Computed values

At the r2SCAN shifted to the HSE06 gap + spin-orbit coupling level, Li2YNpO6 (space group R-3) shows a refractive index at long wavelengths of 2.07, an electronic permittivity of 4.28, a refractive index at 589 nm of 2.16, a birefringence at long wavelengths of 0.038, a birefringence at 589 nm of 0.059 and a Abbe number of 12.
According to r2SCAN meta-GGA, La2Cu2O5 (space group C2/c) has a magnetic moment of 0.00 μB per atom.
At the r2SCAN meta-GGA level, PdPtGe (space group P63mc) (+1.2% biaxial strain in the (0001) plane) shows a density of states within about 0.2 eV of the Fermi level of 0.333 states/eV per atom, an energy relative to the unstrained cell of 3.223 meV/atom and a mean in-plane stress, positive in tension of 2.599 GPa.
According to HISS, ordered Mg0.5Hg0.5S0.75Se0.25 (space group R3m) (-2% equibiaxial strain in (11-20)) has a calculated smallest direct gap of 1.473 eV, an energy relative to the unstrained cell of 5.685 meV/atom and a mean in-plane stress, positive in tension of -1.825 GPa.
At the r2SCAN meta-GGA level, SrLa3Co8P8 (space group P4/mmm) shows a shear modulus of 57.3 GPa, a Young's modulus of 147 GPa, a Poisson ratio of 0.28, a density of 6.32 g/cm³, a hydrostatic bulk modulus of 109 GPa and a universal anisotropy index of 1.5.
According to r2SCAN meta-GGA, Ba3In2Si4 (space group C2/m) has a colour CIELAB (L*) of 74, a colour CIELAB (a*) of 2, a colour CIELAB (b*) of -4 and a colour CIELAB (C*) of 4.
At the r2SCAN+rVV10 level, Cs2GeB4S9 (space group C2) shows a nearest neighbours (B–S) of 1.79 Å, a nearest neighbours (Ge–S) of 2.22 Å and a nearest neighbours (Cs–S) of 3.48 Å.
At the r2SCAN+rVV10 level, the Ru(0001) [P6_3/mmc]/BeSe(111)A [F-43m] interface shows a shortest distance across of 2.28 Å and an interface dipole of 1.50 eV.
At the mBEEF level, Li3Ti3Ir3Sn2Si (space group Imm2) shows a volume of 14.3 Å³ per atom.
At the r2SCAN meta-GGA level, CsKBe2Br6 (space group Cm) (-1.5% biaxial strain in the (100) plane) shows a lowest optical phonon at the zone centre (negative if imaginary) of 15.79 cm⁻¹, a mean electronic relative permittivity of 2.791 and a long-wavelength refractive index (mean over directions) of 1.671.
At the r2SCAN meta-GGA level, Ag2CdGeO4 (space group I-4) (remark: has imaginary modes; without LO-TO splitting) shows a highest zone-center phonon of 722 cm⁻¹.
According to r2SCAN meta-GGA, LaRuGeSi2 (space group I4mm) has a formation energy of -0.72 eV per atom.
According to r2SCAN meta-GGA, the (120) surface of YbS2 (space group P-1) (ending in 2 S over 5 S) has a tensile surface stress averaged over directions of 1.4 N/m.
According to r2SCAN meta-GGA, Ti4As3 (space group I-43d) has a volume of 16.1 Å³ per atom.
At the r2SCAN+rVV10 level, CrPHS (space group R3m) shows a nearest neighbours (P–H) of 1.42 Å, a nearest neighbours (Cr–P) of 2.26 Å and a nearest neighbours (Cr–S) of 2.29 Å.
Experimentally, Sc3In (P63/mmc) has a Debye temperature of 343 K (from elastic constants, sound velocity). At the r2SCAN+D3 level, hexagonal Sc3In shows a longitudinal speed of sound of 5.33 km/s, a transverse speed of sound of 3.13 km/s and a Debye temperature of 365 K.
According to r2SCAN meta-GGA, LiSbS2 (space group C2/c) has a formation energy of -0.77 eV per atom.
At the r2SCAN+rVV10 shifted to the HSE06 gap level, C22H36N2O8S2 (space group P-1) shows a refractive index at long wavelengths of 1.69, an electronic permittivity of 2.86, a refractive index at 589 nm of 1.73, a birefringence at long wavelengths of 0.261, a birefringence at 589 nm of 0.323 and a Abbe number of 20.
At the HSE06 + spin-orbit coupling level, hexagonal GeSb2Te4 (space group R-3m) shows a undoped conductivity over relaxation time (300 K) of 0.012 ×10¹⁸ per Ω m s, a undoped conductivity over relaxation time (600 K) of 0.32 ×10¹⁸ per Ω m s and a undoped conductivity over relaxation time (900 K) of 1.5 ×10¹⁸ per Ω m s.
At the HSE06 hybrid DFT level, a nickel-for-titanium substitution in PdTiO4 (space group I4_1md) (remark: further charges may be stable) shows a transition level above valence band (0/-1) of 0.74 eV, a transition level below conduction band (0/-1) of 1.41 eV, a transition level above valence band (-1/-2) of 1.09 eV and a transition level below conduction band (-1/-2) of 1.07 eV.
According to r2SCAN meta-GGA, AgMn3Sn2S8 (space group R3m) has a mean Bader charge (Ag) of 0.46 e, a mean Bader charge (Mn) of 1.31 e, a mean Bader charge (Sn) of 1.58 e and a mean Bader charge (S) of -0.94 e.
At the r2SCAN meta-GGA level, Ge on Y's site next to Zr on Y's site in cubic Y2O3 (space group Ia-3) shows a transition level above valence band (+2/0) of 2.57 eV, a transition level above valence band (0/-1) of 4.00 eV and a transition level above valence band (-1/-2) of 4.34 eV.
According to r2SCAN meta-GGA, Tl2AgRhF6 (space group Fm-3m) has a r2SCAN gap without the coupling of 1.62 eV.
At the r2SCAN+rVV10 level, BaAlAs2 (space group Immm) shows a mean Bader charge (Ba) of 1.34 e, a mean Bader charge (Al) of 1.94 e and a mean Bader charge (As) of -1.64 e.
At the r2SCAN meta-GGA level, a (1 1 0) slab of CaGa2SnN4 (space group I-42m) shows a surface ionization energy of 5.21 eV.
According to r2SCAN+rVV10, Ag4AuTe5 (space group I4/m) has an elastic constant (C11) of 109 GPa, an elastic constant (C12) of 41.8 GPa, an elastic constant (C13) of 34.2 GPa, an elastic constant (C33) of 144 GPa, an elastic constant (C44) of 11.5 GPa and an elastic constant (C66) of 24.5 GPa.
According to r2SCAN meta-GGA, Ti3CrRh2 (space group Cmmm) has an absorption of a small sphere in water (400 to 700 nm) of 12 μm²/μm³ and an absorption of a small sphere in water (700 to 1350 nm) of 3.0 μm²/μm³.
At the r2SCAN meta-GGA level, Ti5SbP2 (space group I4/mcm) shows a resistivity times mean free path along worst axis of 38.2 ×10⁻¹⁶ Ω m².
At the r2SCAN+rVV10 level, the CsN3(112) [I4/mcm]/MgF2(100) [P4_2/mnm] interface shows a work of separation of 0.569 J/m², a shortest distance across of 2.19 Å and an interface dipole of -2.18 eV.
According to r2SCAN meta-GGA, the boron–copper complex (B_Ga–Cu_Ga) in GaAs has a lowest energy found relative to the nearest pair (charge -2, 5.67 Å apart) of 0.03 eV.
At the r2SCAN+U level, MgMoF6 (space group R-3) shows a mean phonon frequency (Mg) of 336 cm-1, a mean phonon frequency (Mo) of 264 cm-1 and a mean phonon frequency (F) of 290 cm-1.
At the r2SCAN meta-GGA level, Nb3Co5B2 (space group P4/mbm) shows a volume of 11.6 Å³ per atom.